DFT results

At the r2SCAN with HSE06 band edges level, the crystalline Re3Cr/amorphous Al2O3 interface, with 7 interfacial O atoms per nm² (remark: a learned potential made the glass; doubtful) shows a barrier height ΦBp of 3.254 eV.
At the r2SCAN+rVV10 level, amorphous Si75N25 (2.549 g/cc) (remark: a learned potential made the glass; this method failed its lab check; its conductivities tend to be low) shows an Allen–Feldman thermal conductivity κAF at T = 100 K of 0.436 W/(m·K), an Allen–Feldman thermal conductivity κAF at T = 150 K of 0.607 W/(m·K), an Allen–Feldman thermal conductivity κAF at T = 200 K of 0.712 W/(m·K), an Allen–Feldman thermal conductivity κAF at T = 250 K of 0.777 W/(m·K), an Allen–Feldman thermal conductivity κAF at T = 400 K of 0.870 W/(m·K) and an Allen–Feldman thermal conductivity κAF at T = 500 K of 0.896 W/(m·K).
At the r2SCAN+rVV10 level, Bi6TeO12 (R-3) (at 300 K) shows a phonon thermal conductivity along the a axis of 1.9 W/(m·K), a κph ∥ b of 1.9 W/(m·K) and a κL along c of 3.4 W/(m·K).
According to r2SCAN+rVV10, Ba3Si2P4 (C2/c) (at 600 K) has a phonon frequency at 50% of cumulative κ_lat (grain size 100 nm) of 52 cm⁻¹ and a phonon frequency at 90% of cumulative κ_lat (grain size 100 nm) of 175 cm⁻¹.